First-principles data

Q: What does r2SCAN+rVV10 give for Ba$_{2}$Pd$_{2}$Ga [#166]?
A: The Ba 5p electron count per atom (filled states) is 6.0, the centroid of the occupied Ba 5p PDOS (E$_{F}$ = 0) is -14.30 eV, the Pd 4d electron count per atom (filled states) is 9.4, the centroid of the occupied Pd 4d PDOS (E$_{F}$ = 0) is -3.23 eV, the Ga 4s electron count per atom (filled states) is 1.4 and the centroid of the occupied Ga 4s PDOS (E$_{F}$ = 0) is -6.55 eV.

Q: What does DFT-HSE06 give for LaCmCl$_{6}$ [#174]?
A: The total magnetic moment per atom is 0.88 μ_B/atom.